r²SCAN + SOC gives AuSn2As3 in Cc (remark: The undoped crystal's own electrons and holes change the coefficient by 10 μV/K or more up to 10²⁰ per cm³ at 300 K, up to 10²⁰ at 600 K and up to 10²¹ at 900 K, and the second set's often at heavier doping and lower temperature too. Those values, of which some even have their sign reversed, hang on the overlap, and on giving electrons and holes the same relaxation time. r2SCAN can close a real gap. HSE06 gives these bands no gap) a ratio of electrical conductivity to relaxation time at 300 K without doping of 33 ×10¹⁸ per Ω m s, a ratio of electrical conductivity to relaxation time at 600 K without doping of 37 ×10¹⁸ per Ω m s and a ratio of electrical conductivity to relaxation time at 900 K without doping of 44 ×10¹⁸ per Ω m s.